PW91 predicts that CaMn2PAs in I4mm (remark: another spin order may be lower) has a total spin moment of 3.05 μB/formula unit.
DFT (PBE) predicts that Mn₃Ni₄Cu₂Al₃ intermetallic in No. 71 has a total spin moment of 11.62 μB/formula unit.
r2SCAN meta-GGA gives the calcium lead fluoride Ca₂PbF₆ in No. 174 a total spin moment of 0.00 μB/formula unit.
DFT (PBE) gives ZrCrCu6 in Pmm2 (remark: doubtful; another spin order may be lower) a total spin moment of 3.20 μB/formula unit.
WC predicts that the lead copper fluoride PbCuF₄ in No. 12 (remark: doubtful: a missing or small moment may come from starting with too little spin, or none) has a total spin moment of 0.00 μB/formula unit.
r2SCAN0 gives O₂₈OsSc₈Si₇ in No. 8 a total spin moment of 0.00 μB/formula unit.
r2SCAN+rVV10 gives SSe₄Y₅ in No. 166 a total spin moment of 0.00 μB/formula unit.
PBEsol+SOC gives ScTiMn₄ intermetallic in No. 216 (remark: doubtful; another spin order may be lower) a total spin moment of 3.48 μB/formula unit.
r2SCAN+rVV10 gives Mg₃NP in No. 167 a total spin moment of 0.00 μB/formula unit.
DFT (PBEsol) gives Sr3RuFe2O9 in P4/mmm (remark: other calculations of this phase find no net moment) a total spin moment of 7.44 μB/formula unit.
r2SCAN meta-GGA gives the titanium antimonide Ti₅Sb₃ in No. 62 a total spin moment of 0.00 μB/formula unit.
r2SCAN+rVV10 gives the lanthanum ruthenium nitride La₄RuN in No. 12 a total spin moment of 0.86 μB/formula unit.
r2SCAN meta-GGA predicts that the barium zinc antimonide BaZnSb in No. 71 has a total spin moment of 0.00 μB/formula unit.
DFT (PBE) gives the lead iodide PbI₂ in No. 189 a total spin moment of 0.00 μB/formula unit.
TM predicts that PrMnGe in P4/nmm (remark: other calculations of this phase find no net moment) has a total spin moment of 4.45 μB/formula unit.
HSE06 hybrid DFT predicts that chalcopyrite AlCuS₂ has a total spin moment of 0.00 μB/formula unit.